{"compound": "InAlGa2P4", "space_group": "Amm2", "method": "HSE06 hybrid DFT", "unit-cell volume [Å³]": 347.2, "number of formula units Z": 2}
{"compound": "NbS8SnZr2", "space_group": "P2/m", "method": "BEEF-vdW", "unit cell volume [Å³]": 289.6, "number of formula units Z": 1}
{"compound": "In3La2MgZn4", "space_group": "P-4m2", "method": "r2SCAN meta-GGA", "unit cell volume [Å³]": 228.0, "number of formula units Z": 1}
{"compound": "ordered Sr0.5Ca0.5Ge", "space_group": "Amm2", "method": "SOGGA", "conventional cell volume (8 atoms) [Å³]": 207.0, "volume per atom [Å³]": 25.87}
{"compound": "GdAuSn", "space_group": "P63mc", "method": "r2SCAN meta-GGA", "unit-cell volume (6 atoms) [Å³]": 143.6, "volume per atom [Å³]": 23.93}
{"compound": "Ca2O4Pb", "space_group": "Pbam", "method": "r2SCAN+rVV10", "unit cell volume (14 atoms) [Å³]": 191.1}
{"compound": "MoN2Nb", "space_group": "P-31m", "method": "PET-MAD-S 1.6 (machine-learned potential)", "volume of the conventional unit cell (Z = 3) [Å³]": 125.1, "volume per atom [Å³]": 10.42}
{"compound": "MoN2Ta", "space_group": "Cmc21", "method": "DFT-LDA", "cell volume (Z = 4) [Å³]": 161.5, "volume per atom [Å³]": 10.09}
{"compound": "In3Pt2", "space_group": "P-3m1", "method": "DFT (PBEsol)", "unit-cell volume [Å³]": 98.71, "number of atoms in the cell": 5, "volume per atom [Å³]": 19.74}
{"compound": "LaPt4CuGa2", "space_group": "R-3m", "method": "PET-OMat-S (machine-learned potential)", "unit cell volume (hexagonal axes) [Å³]": 427.6, "number of formula units Z": 3}
{"compound": "cubic Na3SbSe4", "space_group": "I-43m", "method": "HSEsol", "unit-cell volume (16 atoms) [Å³]": 408.6}
{"compound": "S4SeSr3TeZn3", "space_group": "C2", "method": "r2SCAN meta-GGA", "unit cell volume (48 atoms) [Å³]": 1179}
{"compound": "Pt4Ru5", "space_group": "I4/mmm", "method": "vdW-DF3-opt1", "unit cell volume [Å³]": 255.7, "number of formula units Z": 2}
{"compound": "Mg2Ni3Si", "space_group": "R-3m", "method": "r2SCAN meta-GGA", "cell volume V (hexagonal axes, 18 atoms) [Å³]": 232.7}
{"compound": "LaSe2Y", "space_group": "R-3m", "method": "r2SCAN+rVV10", "cell volume (hexagonal axes) [Å³]": 309.2, "number of atoms in the cell": 12}
{"compound": "CuO6PtSr2", "space_group": "P21/c", "method": "r2SCAN meta-GGA", "volume of the conventional unit cell (Z = 2) [Å³]": 242.8}
{"compound": "Rb2AgLuF6", "space_group": "Fm-3m", "method": "HSE06 hybrid DFT", "cell volume [Å³]": 763.0, "number of formula units Z": 4, "volume per atom [Å³]": 19.07}
{"compound": "AsGeMgSb", "space_group": "I212121", "method": "HSE06 hybrid DFT", "cell volume V (Z = 4) [Å³]": 444.0}
{"compound": "BaO6PbSi2", "space_group": "Fm-3m", "method": "HSE06 hybrid DFT", "volume of the unit cell [Å³]": 417.6, "number of atoms in the cell": 40}
{"compound": "AgMn2SbTe4", "space_group": "I-42m", "method": "DFT (PBEsol)", "remark": "not the ground state", "unit cell volume [Å³]": 518.8, "number of formula units Z": 2}
{"compound": "GePbSe2", "space_group": "P21/m", "method": "rVV10", "volume of the unit cell [Å³]": 223.1, "number of atoms in the cell": 8}
{"compound": "ordered Zr0.5Ti0.5O2", "space_group": "Pmmm", "method": "SevenNet-l3i5 (machine-learned potential)", "conventional cell volume [Å³]": 145.1, "number of atoms in the cell": 12}
{"compound": "SSnZn", "space_group": "I41md", "method": "r2SCAN+rVV10", "unit cell volume [Å³]": 301.8, "number of formula units Z": 4, "volume per atom [Å³]": 25.15}
{"compound": "CaN2Ti", "space_group": "Pmmn", "method": "r2SCAN+rVV10", "unit cell volume [Å³]": 105.9, "number of formula units Z": 2}